First-principles data

Calculations on the (100) surface of CsAc2F7 in Cmmm (7.8 Å film) with HISS+SOC yield a surface ionization potential (IP) of 9.26 eV. Calculations on the (010) surface plane of MnSiN2 (manganese silicon nitride) in Pna2_1, orthorhombic (N termination above MnSi, from the bulk band edges) with r2SCAN meta-GGA yield a surface ionization potential (IP) of 4.82 eV. Calculations on the (110) surface of VO2 in I4/m (ending in O over V, from the bulk band edges) with HSE06 hybrid DFT yield a surface ionization potential (IP) of 7.35 eV. Calculations on a sheet of HgI2 in I41/amd (2 layers) with PBEsol+D3(BJ) yield a surface ionization potential (IP) of 6.21 eV. Calculations on the (001) surface plane of RuSi2 in Cmce, orthorhombic (2 Si termination above 2 Ru, from the bulk band edges) with r2SCAN meta-GGA yield a surface ionization potential (IP) of 4.58 eV. With r2SCAN meta-GGA, we obtain for the (111) surface plane of antifluorite sodium oxide a surface ionization potential (IP) of 3.16 eV. Calculations on the (001) surface of KNbF6 in P42/mcm (ending in half a plane of K over 2 F, from the bulk band edges) with r2SCAN meta-GGA yield a surface ionization potential (IP) of 8.89 eV. With r2SCAN+rVV10, we obtain for the (0001) surface plane of ThS2 (thorium disulfide) in P6_3/mmc, hexagonal a surface ionization potential (IP) of 6.99 eV.